Calculations on YEr₂TbN₄ in P2/m with r2SCAN shifted to the HSE06 gap (remark: 4f levels left out) yield a theoretical offset of the absorption onset above the band gap of 0.35 eV, a photon energy hν at the 10 per micron onset of direct absorption of 1.45 eV, a direct absorption coefficient at 589 nm of 20 per μm and an ideal solar cell efficiency for a 0.5 μm thick absorber with direct absorption only of 22.4 %. With r2SCAN+SOC, we obtain for hafnium disulfide in R-3m (remark: The undoped crystal's own electrons and holes change the coefficient by 10 μV/K or more up to 10¹⁸ per cm³ at 900 K, and the second set's often at heavier doping and lower temperature too. Those values hang on the gap, and on giving electrons and holes the same relaxation time. r2SCAN usually makes a gap too narrow. HSE06 gives these bands a gap of 1.80 eV) an intrinsic Seebeck coefficient at 600 K of -227 μV/K and an intrinsic Seebeck coefficient at 900 K of -157 μV/K. Calculations on Hf3TiN in Pm-3m with r2SCAN meta-GGA yield a reflectivity (450 nm) of 43 %, a reflectivity (550 nm) of 45 %, a reflectivity (633 nm) of 51 % and a reflectivity (650 nm) of 54 %. With r2SCAN+rVV10, we obtain for SnPtS₄ in C2/m (temperature: 300 K) a lattice thermal conductivity along the a axis within a single 100 nm grain of 1.5 W m-1 K-1, a phonon thermal conductivity in the b direction inside one 100 nm grain of 20 W m-1 K-1 and a grain-interior phonon thermal conductivity parallel to c at 100 nm grain size of 16 W m-1 K-1. Calculations on Zr3S3Se2Te in P3m1 with rVV10 yield a bulk modulus B of 35 GPa. With r2SCAN meta-GGA, we obtain for Y2Ni3Ru in R-3m a real part of the dielectric function at 633 nm of -4.7 and an imaginary part of the dielectric function at 633 nm of 23. With r2SCAN meta-GGA, we obtain for YCu4P3 in P4/nmm a bare plasma frequency ω_pl of 2.95 eV, a √⟨v_F²⟩ of 5.88 ×10⁵ m/s, a ρ_0λ product of 34.6 ×10⁻¹⁶ Ω m², a smallest principal plasma frequency of 2.66 eV, a maximum plasma energy ħω_p of 3.08 eV and a resistivity scaling figure of merit ρλ for the best axis of 32.6 ×10⁻¹⁶ Ω m². Calculations on WNb₃Ta₂ in Cmmm with revTPSS (remark: doubtful: it includes the strain energy of another functional's geometry) yield a ΔE_mix vs. Cmmm Nb₅W and Cmmm Ta₅W of 0.070 meV/atom. Calculations on Nb20LiGa15 in Amm2 with DFT (PBEsol) yield a D(E) averaged from about 0.4 eV below to about 0.4 eV above E_F of 0.536 states/eV per atom. With HSEsol, we obtain for D019 Co₃W in P6₃/mmc (-3% axial strain in the [0001] direction) a magnetization M of 0.59 μB per atom. With HSE06 hybrid DFT, we obtain for Mg4Se3S in Pmn21 a theoretical band-gap energy of 3.87 eV. Calculations on a Se(10-10)/BaSnO₃(100) junction with r2SCAN+rVV10 yield a work of separation (WoS) of 0.49 J m-2, a shortest film–substrate distance of 2.82 Å and a dipole potential step across the interface of -0.40 eV.